First-principles data

We ran r²SCAN on Zn$_2$CdS$_2$Se [C222] (+1.5% (001) biaxial strain) and found that its calculated lowest direct bandgap is 1.384 eV.
We ran r2SCAN+rVV10 on La5IrSb2 [Pnma] and found that its DOS(E$_F$) is 0.70 per eV per atom.
We ran r²SCAN on PtZnBa$_2$O$_6$ [Fm$\bar{3}$m] and found that its saturation magnetisation μ_0M_s is 0.18 T and its P(E$_F$) is -100 %.
When BaTe$_2$ (112) deposited on AgScSe$_2$ (10$\bar{1}$0) is calculated with r2SCAN+rVV10, the work of interfacial separation is 0.90 J/m^2, the shortest interatomic distance across the interface is 2.84 Å and the interface dipole Δ is -1.74 eV.
We ran r2SCAN+rVV10 on Ga (100) deposited on Sb (0001) and found that its work of interfacial separation is 0.62 J/m^2, its shortest interatomic distance across the interface is 3.10 Å and its ΔΦ (Ga relative to Sb) is 0.16 eV.
When Bi$_2$In$_3$Mg$_4$ [P$\bar{1}$] is calculated with r2SCAN+rVV10, the formation energy from the elements is -0.08 eV/atom.
When Rh$_4$Zr$_3$P$_4$ [Immm] is calculated with r²SCAN, the lightness in the CIE L*a*b* color space is 76, the redness (a*) is 1, the CIE 1976 b* coordinate is 1 and the C*$_{ab}$ is 1.
We ran spin-polarised G0W0 from r2SCAN on FeAl(BO3)2 [R-3] (start: r²SCAN) and found that its E(lowest empty d) − E$_{CBM}$ (G0W0, r2SCAN starting point) is 0.00 eV.